Simulation summary

According to HSE06+SOC, electrons in the conduction band of Sr2RhTaO6 [I4/m, tetragonal] has a maximum PF/τ at 600 K with a Seebeck coefficient of at least 100 μV/K in magnitude of 35 ×10¹⁰ W/(m K² s).